Calculated properties

Cr2Mn3In (P4/mmm) by MACE-MPA-0 (machine-learned potential) -> conventional cell volume 80.43 Å³, number of formula units Z 1
Hf₂ZrSn₃N₈ (P1, No. 1) by PBEsol -> conventional cell volume (Z = 1) 213.1 Å³
Ga₂CO (R-3m, No. 166) by BEEF-vdW -> conventional cell volume (hexagonal axes) 276.1 Å³, number of atoms in the cell 24
Au2Cu (C2/m) by HSE06 -> conventional cell volume 94.40 Å³, number of atoms in the cell 6
InGeNbO₆ (P4₂nm, No. 102) by r2SCAN -> conventional cell volume (Z = 2) 202.3 Å³
K₂HgCl₂F₂ (Pbam, No. 55) by r2SCAN -> conventional cell volume (14 atoms) 317.1 Å³
Sr₃YRhO₆ (R-3c, No. 167) by r2SCAN -> conventional cell volume (hexagonal axes) 937.9 Å³, number of atoms in the cell 66
Sc₂InN₃ (I4/mmm, No. 139) by PET-MAD-S 1.6 (machine-learned potential) -> conventional cell volume (Z = 2) 141.2 Å³
α-MnMoO4-type CrVO₄ by r2SCAN+U+rVV10 -> conventional cell volume (48 atoms) 560.2 Å³
half-Heusler LiMgBi by optB88-vdW -> conventional cell volume 316.3 Å³, number of formula units Z 4, volume per atom 26.36 Å³
TiCu3 (Pmmn) by PBEsol -> conventional cell volume (Z = 2) 99.34 Å³
Ir₄NiPd₃Si₄ (I-42m, No. 121) by HSE06 -> conventional cell volume (24 atoms) 328.0 Å³